First-principles data

We ran DFT-r2SCAN on AgCuHgGeS4 [I-4] and found that its unit cell volume is 342.7 Å³ and its number of atoms in the cell is 16.
When chalcopyrite AgFeSe2 [I-42d] is calculated with vdW-DF3-opt2, the volume of the unit cell is 373.1 Å³ and the number of formula units Z is 4.
When monoclinic AlHSe [C2, #5] is calculated with r2SCAN+rVV10, the unit cell volume (12 atoms) is 202.9 Å³.
We ran optB88-vdW on KBO2 [R-3c] and found that its unit cell volume (hexagonal axes) is 1009 Å³ and its number of atoms in the cell is 72.
We ran MACE-MPA-0 (machine-learned potential) on Rh5Co [P-3m1] and found that its unit-cell volume is 82.88 Å³ and its number of atoms in the cell is 6.
When orthorhombic Au₃In₂Sb [Immm, #71] is calculated with DFT-r2SCAN, the conventional cell volume is 276.0 Å³, the number of formula units Z is 2 and the volume per atom is 23.00 Å³.
We ran rSCAN on rhombohedral LaLuS₂ [R3m, #160] and found that its volume of the unit cell (hexagonal axes) is 272.4 Å³ and its number of formula units Z is 3.
When orthorhombic Sr₃Ga₂Ge₂ [Immm, #71] is calculated with DFT-r2SCAN, the volume of the conventional unit cell (Z = 2) is 384.3 Å³ and the volume per atom is 27.45 Å³.
When tetragonal Hf₄AgIn₃ [I4/mmm, #139] is calculated with DFT-PBEsol, the volume of the conventional unit cell is 323.3 Å³, the number of formula units Z is 2 and the volume per atom is 20.21 Å³.
We ran SevenNet-0 (machine-learned potential) on orthorhombic LiTaO₃ [Cmcm, #63] and found that its unit cell volume is 292.1 Å³ and its number of formula units Z is 4.
We ran DFT-PBEsol on body-centered cubic W and found that its volume of the unit cell is 31.38 Å³ and its number of atoms in the cell is 2.
We ran WC on rhombohedral Cs₂AuCl [R3m, #160] and found that its unit cell volume (hexagonal axes, 12 atoms) is 514.5 Å³ and its volume per atom is 42.87 Å³.
We ran DFT-PBEsol on cubic Ba₂SrSO₆ [Fm-3m, #225] and found that its unit cell volume (Z = 4) is 537.1 Å³.
We ran DFT-HSE06 on hexagonal Li₅Pd [P-62m, #189] and found that its unit cell volume (Z = 1) is 97.45 Å³.
We ran DFT-r2SCAN on ZrCoSi [Cmcm] and found that its unit cell volume (12 atoms) is 176.2 Å³.
When rhombohedral TlAgTe₂ [R-3m, #166] is calculated with DFT-PBE, the unit cell volume (hexagonal axes, Z = 3) is 349.1 Å³ and the volume per atom is 29.09 Å³.